DFT results

[r2SCAN] Hf4AuSb in C2/m: Im ε_inter at ħω = 3 eV = 17, Im ε_inter at ħω = 5 eV = 9.3
[r2SCAN] Ba2NiZn3Ge4 in P-4m2: Im ε_inter at ħω = 3 eV = 11, Im ε_inter at ħω = 5 eV = 8.0
[r2SCAN] Zr3PdPt2In2Al in Amm2: Im ε_inter at ħω = 0.5 eV = 12, Im ε_inter at ħω = 0.75 eV = 24, Im ε_inter at ħω = 1 eV = 32, Im ε_inter at ħω = 1.25 eV = 25, Im ε_inter at ħω = 1.5 eV = 25, Im ε_inter at ħω = 2 eV = 32
[r2SCAN] CaGaGe in Imm2: Im ε_inter at ħω = 0.5 eV = 17, Im ε_inter at ħω = 0.75 eV = 16, Im ε_inter at ħω = 1 eV = 20, Im ε_inter at ħω = 1.25 eV = 25, Im ε_inter at ħω = 1.5 eV = 20, Im ε_inter at ħω = 2 eV = 14
[r2SCAN] Ta4W3Mn in P4/mmm: Im ε_inter at ħω = 0.5 eV = 50, Im ε_inter at ħω = 0.75 eV = 29, Im ε_inter at ħω = 1 eV = 33, Im ε_inter at ħω = 1.25 eV = 35, Im ε_inter at ħω = 1.5 eV = 24, Im ε_inter at ħω = 2 eV = 18
[r2SCAN] Zr6In5Sn in Immm: Im ε_inter at ħω = 0.5 eV = 24, Im ε_inter at ħω = 0.75 eV = 17, Im ε_inter at ħω = 1 eV = 16, Im ε_inter at ħω = 1.25 eV = 20, Im ε_inter at ħω = 1.5 eV = 21, Im ε_inter at ħω = 2 eV = 17
[r2SCAN] CaAl2Ge2 in P6_3/mmc: Im ε_inter at ħω = 0.5 eV = 0.27, Im ε_inter at ħω = 0.75 eV = 0.54, Im ε_inter at ħω = 1 eV = 0.92, Im ε_inter at ħω = 1.25 eV = 2.0, Im ε_inter at ħω = 1.5 eV = 7.0, Im ε_inter at ħω = 2 eV = 7.7
[r2SCAN] PtAg2Zn5 in I4/mmm: Im ε_inter at ħω = 0.5 eV = 121, Im ε_inter at ħω = 0.75 eV = 44, Im ε_inter at ħω = 1 eV = 22, Im ε_inter at ħω = 1.25 eV = 13, Im ε_inter at ħω = 1.5 eV = 9.6, Im ε_inter at ħω = 2 eV = 11